Calculated properties

Within hybrid DFT (HSE06), trigonal RbHgIrF6 (P312) is found to have a calculated band gap of 2.20 eV.
Within DFT (r2SCAN), tetragonal CaV2Ga4 (I4/mmm) is found to have a calculated band gap of 0.00 eV.
Within MS1, tetragonal ZrIr2Ga (I4/mmm) (on the lattice of TiIr2Ga) is found to have a calculated band gap of 0.00 eV.
Within RS-DDH, CH3SiNO (Pnma) (+2% biaxial strain in the (001) plane) is found to have a calculated band gap of 9.36 eV.
cubic In3S4 (Fd-3m) (+2% biaxial strain in the (001) plane) was studied in hybrid DFT (HSE06), where its calculated band gap equals 0.00 eV.
Within optB86b-vdW, trigonal Sr3SSe2 (P-3m1) (+1% uniaxial strain along [1-100], other dimensions held) is found to have a calculated band gap of 2.19 eV.
orthorhombic La3Rh4Si4 (Immm) was studied in DFT (r2SCAN), where its calculated band gap equals 0.00 eV.
tetragonal HfAgSn2 (P4/mmm) was studied in hybrid DFT (HSE06), where its calculated band gap equals 0.00 eV.
Within hybrid DFT (HSE06), CsTbGeS4 (P21) (remark: 4f levels left out) is found to have a calculated band gap of 3.49 eV.
tetragonal TaMo6 (I4/mmm) was studied in HISS, where its calculated band gap equals 0.00 eV.
Within DD-r²SCANH, tetragonal CsK3H4 (I4/mmm) (at 4.5 GPa) is found to have a calculated band gap of 4.83 eV.
Within hybrid DFT (HSE06), a (10-10) thin film of Mg3Sc3Pd2Au (about 12 Å thick (on the ordered crystal's own axes), with In for the outermost Mg) is found to have a calculated band gap of 0.00 eV.